Calculated properties

Within r²SCAN+rVV10, Cs2IrCl6 (space group Fm-3m) is found to have a m_e* (DOS) of 3.4 m_e, an effective DOS N_c (T = 300 K) of 1.6e+20 cm⁻³, an energy separation to the next conduction band of the same spin of 2.38 eV, a separation between the spin-up and spin-down conduction band minima of 1.99 eV, a hole mass of 3.6 m_e and a hole density-of-states effective mass of 4.2 m_e.

Within r²SCAN, Ba5Nb2O11 (space group No. 15) is found to have a m_e* (DOS) of 3.1 m_e, an effective DOS N_c (T = 300 K) of 1.3e+20 cm⁻³, an energy offset of the second conduction band from the first of 0.00 eV, a hole mass of 4.2 m_e, a hole density-of-states effective mass of 5.1 m_e and an effective density of states at the valence band edge at 300 K of 2.9e+20 cm⁻³.